formula, space group, method, result
H6O2LiTiF6, C2/m, r2SCAN+U+rVV10 shifted to the HSE06 gap, long-wavelength refractive index 1.44; high-frequency relative permittivity 2.07; refractive index at a wavelength of 589 nm 1.45; Δn (long-wavelength limit) 0.042; birefringence at a wavelength of 589 nm 0.043; Abbe no. 82
K2VBr4F2, I4/mmm, r2SCAN+U+rVV10 shifted to the HSE06 gap, long-wavelength refractive index 1.84; high-frequency relative permittivity 3.40; refractive index at a wavelength of 589 nm 1.92; Δn (long-wavelength limit) 0.152; birefringence at a wavelength of 589 nm 0.194; direct optical absorption onset E_onset at 1 μm⁻¹ 3.03 eV
RaMn2F6, P-31m, r2SCAN+U shifted to the HSE06 gap, long-wavelength refractive index 1.47; high-frequency relative permittivity 2.17; refractive index at a wavelength of 589 nm 1.48; Δn (long-wavelength limit) 0.003; birefringence at a wavelength of 589 nm 0.003; Abbe no. 77
TmYO2CN2, P3m1, r2SCAN shifted to the HSE06 gap, long-wavelength refractive index 1.94; high-frequency relative permittivity 3.78; refractive index at a wavelength of 589 nm 1.98; Δn (long-wavelength limit) 0.329; birefringence at a wavelength of 589 nm 0.359; Abbe no. 39